Crystal	Space group	Case	Functional	Result
CsSbO3	R-3	(0001) surface	band alignment in G0W0 (on r2SCAN's bands)	surface ionisation energy by G0W0 5.27 eV; surface electron affinity by G0W0 at the most stable face 0.38 eV
Ga2Al2SeS5	P2/m	(001) surface	band alignment in G0W0 (on r2SCAN's bands)	surface ionisation energy by G0W0 8.46 eV; surface electron affinity by G0W0 at the most stable face 5.49 eV
TiMg4Pb3O12(1 0 0)	P1	-	band alignment in G0W0 (on r2SCAN's bands)	surface ionisation energy by G0W0 8.53 eV; surface electron affinity by G0W0 at the most stable face 5.56 eV
ZrNCl	P4/nmm	(001) surface	band alignment in G0W0 (on r2SCAN's bands)	surface ionisation energy by G0W0 8.43 eV; surface electron affinity by G0W0 5.35 eV
NbO5P(0 0 1)	P4/n	-	band alignment in G0W0 (on r2SCAN's bands)	surface ionisation energy by G0W0 10.68 eV; surface electron affinity by G0W0 at the most stable face 4.94 eV
CdCl2(0001)	P-3m1	-	band alignment in G0W0 (on r2SCAN's bands)	surface ionisation energy by G0W0 9.80 eV; surface electron affinity by G0W0 at the most stable face 3.83 eV